{"formula": "CaMgPt2Al2", "sg": "P-3m1", "xc": "DFT-r2SCAN", "unscreened plasma frequency [eV]": 5.80, "rms electron group velocity at E_F [×10⁵ m/s]": 7.84, "ρ·λ [×10⁻¹⁶ Ω m²]": 12.2, "lowest Drude plasma frequency [eV]": 4.23, "max. plasma freq. [eV]": 6.44, "ρλ along the most favorable axis [×10⁻¹⁶ Ω m²]": 10.4}
{"formula": "Ca6Ni2Cu", "sg": "Immm, #71", "xc": "DFT-r2SCAN", "unscreened plasma frequency [eV]": 2.44, "rms electron group velocity at E_F [×10⁵ m/s]": 3.17, "ρ·λ [×10⁻¹⁶ Ω m²]": 27.7, "lowest Drude plasma frequency [eV]": 2.37, "max. plasma freq. [eV]": 2.50, "ρλ along the most favorable axis [×10⁻¹⁶ Ω m²]": 25.7}
{"formula": "Sc3CuGe3", "sg": "C2/m, #12", "xc": "DFT-r2SCAN", "unscreened plasma frequency [eV]": 1.99, "rms electron group velocity at E_F [×10⁵ m/s]": 2.49, "ρ·λ [×10⁻¹⁶ Ω m²]": 35.2, "lowest Drude plasma frequency [eV]": 1.63, "max. plasma freq. [eV]": 2.44, "ρλ along the most favorable axis [×10⁻¹⁶ Ω m²]": 23.9}
{"formula": "rutile CrO2", "sg": "P4_2/mnm, #136", "xc": "r2SCAN+U", "unscreened plasma frequency [eV]": 2.06, "rms electron group velocity at E_F [×10⁵ m/s]": 3.33, "ρ·λ [×10⁻¹⁶ Ω m²]": 39.4, "lowest Drude plasma frequency [eV]": 1.82, "max. plasma freq. [eV]": 2.17, "ρλ along the most favorable axis [×10⁻¹⁶ Ω m²]": 36.1, "experiment": "CrO2 (rutile, P42/mnm): plasma energy 2 eV (film, approximate, decoupled (unscreened) plasma energy, optical reflectivity)"}
{"formula": "Ho2NiAs2", "sg": "P6_3/mmc, #194", "xc": "DFT-r2SCAN", "unscreened plasma frequency [eV]": 2.10, "rms electron group velocity at E_F [×10⁵ m/s]": 3.94, "ρ·λ [×10⁻¹⁶ Ω m²]": 47.7, "lowest Drude plasma frequency [eV]": 1.66, "max. plasma freq. [eV]": 2.28, "ρλ along the most favorable axis [×10⁻¹⁶ Ω m²]": 42.0}
{"formula": "La2Ni4PdSi3", "sg": "P-4m2, #115", "xc": "DFT-r2SCAN", "unscreened plasma frequency [eV]": 4.01, "rms electron group velocity at E_F [×10⁵ m/s]": 3.82, "ρ·λ [×10⁻¹⁶ Ω m²]": 12.6, "lowest Drude plasma frequency [eV]": 2.27, "max. plasma freq. [eV]": 4.65, "ρλ along the most favorable axis [×10⁻¹⁶ Ω m²]": 9.47}
{"formula": "Sr2CuZn4Ge3", "sg": "P-4m2, #115", "xc": "DFT-r2SCAN", "unscreened plasma frequency [eV]": 4.05, "rms electron group velocity at E_F [×10⁵ m/s]": 6.54, "ρ·λ [×10⁻¹⁶ Ω m²]": 20.8, "lowest Drude plasma frequency [eV]": 2.93, "max. plasma freq. [eV]": 4.51, "ρλ along the most favorable axis [×10⁻¹⁶ Ω m²]": 16.6}
{"formula": "Ca3Pa2ZrN6", "sg": "C2/m, #12", "xc": "DFT-r2SCAN", "unscreened plasma frequency [eV]": 2.59, "rms electron group velocity at E_F [×10⁵ m/s]": 2.77, "ρ·λ [×10⁻¹⁶ Ω m²]": 22.2, "lowest Drude plasma frequency [eV]": 2.06, "max. plasma freq. [eV]": 3.26, "ρλ along the most favorable axis [×10⁻¹⁶ Ω m²]": 15.5}
{"formula": "Cu2PdIn", "sg": "F-43m, #216", "xc": "DFT-r2SCAN", "unscreened plasma frequency [eV]": 8.67, "rms electron group velocity at E_F [×10⁵ m/s]": 11.6, "ρ·λ [×10⁻¹⁶ Ω m²]": 7.59}
{"formula": "Hf2Ti4Ge3N3", "sg": "C2/c", "xc": "DFT-r2SCAN", "unscreened plasma frequency [eV]": 4.13, "rms electron group velocity at E_F [×10⁵ m/s]": 4.25, "ρ·λ [×10⁻¹⁶ Ω m²]": 13.3, "lowest Drude plasma frequency [eV]": 2.72, "max. plasma freq. [eV]": 4.78, "ρλ along the most favorable axis [×10⁻¹⁶ Ω m²]": 10.4}
{"formula": "SrPt2Al5", "sg": "Immm, #71", "xc": "DFT-r2SCAN", "unscreened plasma frequency [eV]": 4.80, "rms electron group velocity at E_F [×10⁵ m/s]": 7.59, "ρ·λ [×10⁻¹⁶ Ω m²]": 17.9, "lowest Drude plasma frequency [eV]": 4.19, "max. plasma freq. [eV]": 5.54, "ρλ along the most favorable axis [×10⁻¹⁶ Ω m²]": 13.8}
{"formula": "LaNiAl", "sg": "Pnma, #62", "xc": "DFT-r2SCAN", "unscreened plasma frequency [eV]": 2.07, "rms electron group velocity at E_F [×10⁵ m/s]": 3.29, "ρ·λ [×10⁻¹⁶ Ω m²]": 42.5, "lowest Drude plasma frequency [eV]": 1.59, "max. plasma freq. [eV]": 2.44, "ρλ along the most favorable axis [×10⁻¹⁶ Ω m²]": 33.2}
{"formula": "Cs4K3BaCl8", "sg": "R-3m", "xc": "r2SCAN+rVV10", "unscreened plasma frequency [eV]": 1.77, "rms electron group velocity at E_F [×10⁵ m/s]": 3.59, "ρ·λ [×10⁻¹⁶ Ω m²]": 57.2, "lowest Drude plasma frequency [eV]": 1.73, "max. plasma freq. [eV]": 1.79, "ρλ along the most favorable axis [×10⁻¹⁶ Ω m²]": 56.2}
{"formula": "ScCuAl5", "sg": "P4/mmm", "xc": "DFT-r2SCAN", "unscreened plasma frequency [eV]": 5.21, "rms electron group velocity at E_F [×10⁵ m/s]": 7.66, "ρ·λ [×10⁻¹⁶ Ω m²]": 15.4, "lowest Drude plasma frequency [eV]": 4.06, "max. plasma freq. [eV]": 5.70, "ρλ along the most favorable axis [×10⁻¹⁶ Ω m²]": 13.5}
{"formula": "La5Ag4Ga", "sg": "P4/mmm, #123", "xc": "DFT-r2SCAN", "unscreened plasma frequency [eV]": 3.71, "rms electron group velocity at E_F [×10⁵ m/s]": 4.31, "ρ·λ [×10⁻¹⁶ Ω m²]": 17.0, "lowest Drude plasma frequency [eV]": 3.14, "max. plasma freq. [eV]": 3.97, "ρλ along the most favorable axis [×10⁻¹⁶ Ω m²]": 15.4}
{"formula": "Nb4ZnB", "sg": "P4/mcc, #124", "xc": "DFT-r2SCAN", "unscreened plasma frequency [eV]": 3.36, "rms electron group velocity at E_F [×10⁵ m/s]": 3.03, "ρ·λ [×10⁻¹⁶ Ω m²]": 14.7, "lowest Drude plasma frequency [eV]": 3.12, "max. plasma freq. [eV]": 3.80, "ρλ along the most favorable axis [×10⁻¹⁶ Ω m²]": 11.6}